According to r²SCAN, PdZn2F6 (space group P-31m) (T/K = 300) has a lattice thermal conductivity κ_L of 6.3 W m⁻¹ K⁻¹, an isotopically pure lattice thermal conductivity of 6.4 W m⁻¹ K⁻¹, a phonon thermal conductivity κ_ph in grains of size 100 nm of 4.3 W m⁻¹ K⁻¹, a thermal diffusivity due to phonons of 2.1 mm²/s, an isochoric heat capacity per unit volume of 2.95 MJ/(m³ K) and a heat-capacity-weighted anharmonic phonon linewidth as a percentage of frequency of 2.7.